We ran r2SCAN on Ru2SbAs3 (Pm) and found that its elastic stiffness constant C44 is 69.5 GPa, its elastic stiffness constant C55 is 138 GPa, its elastic stiffness constant C66 is 127 GPa, its elastic stiffness constant C15 is -3.7 GPa, its elastic stiffness constant C25 is -2.0 GPa and its elastic stiffness constant C35 is -8.3 GPa.